hexagonal MoN<sub>2</sub> [P-6m2]
functional: diffusion Monte Carlo on cohesion (with LDA's fixed nodes)
atomisation energy per atom calculated with diffusion QMC: 5.38 eV per atom

clinoenstatite (MgSiO3) [P21/c]
functional: diffusion Monte Carlo on cohesion (with LDA's fixed nodes)
atomisation energy per atom calculated with diffusion QMC: 5.95 eV per atom

Sr3As14 [P21/c]
functional: diffusion Monte Carlo on cohesion (with LDA's fixed nodes)
atomisation energy per atom calculated with diffusion QMC: 3.10 eV per atom

monoclinic Al<sub>2</sub>TeSe<sub>2</sub> [Cc]
functional: diffusion Monte Carlo on cohesion (with LDA's fixed nodes)
atomisation energy per atom calculated with diffusion QMC: 3.79 eV per atom